First-principles data

[DFT (r2SCAN)] Ti2SrN3 in Immm, #71: cell volume = 150.2 Å³, number of atoms in the cell = 12, volume per atom = 12.52 Å³
[optB88-vdW] gallium telluride in R3m, #160: cell volume V (hexagonal axes) = 382.4 Å³, number of formula units Z = 6, volume per atom = 31.87 Å³
[rev-vdW-DF2] WSeTe in P-6m2, #187: unit-cell volume (6 atoms) = 141.8 Å³
[DFT (PBE)] In2Sc2YN5 in Imm2, #44: volume of the conventional unit cell = 254.9 Å³, number of atoms in the cell = 20
[DFT (r2SCAN)] Ga2CuBa in Cmcm, #63: unit cell volume (16 atoms) = 365.3 Å³
[PET-OMat-S (machine-learned potential)] Al9NiRu2Ti4 in P4mm, #99: volume of the unit cell = 239.9 Å³, number of formula units Z = 1
[DFT (r2SCAN)] Sr4Sb2O in I4mm, #107: unit cell volume = 429.7 Å³, number of atoms in the cell = 14
[DFT (r2SCAN)] Fe2P-type Pd2Ge: unit cell volume (9 atoms) = 135.7 Å³, volume per atom = 15.07 Å³